Mg$_5$CoO$_6$ (C2/m) (calculated at 300 K) was studied in r²SCAN+U, where its cubic forces at classical thermal displacements percent of harmonic equals 13 and its four phonon percent of heat carrying phonons scattering equals 6.
Within r2SCAN meta-GGA, a dilute Cu impurity in silver subfluoride (Ag$_2$F) (P-3m1) (remark: it replaces Ag; with a chemical potential of -0.2 eV for the replaced atom) is found to have a heat of solution from its element of 0.18 eV.
Within r2SCAN meta-GGA, La$_2$Cu$_3$AgAs$_4$ (P-4m2) is found to have an interband ε2 (0.5 eV) of 23, an interband ε2 (0.75 eV) of 13, an interband ε2 (1 eV) of 14, an interband ε2 (1.25 eV) of 14, an interband ε2 (1.5 eV) of 15 and an interband ε2 (2 eV) of 21.
Within r²SCAN+D4, Be$_4$SO$_3$ (P-43m) is found to have a volume of 8.5 Å³ per atom.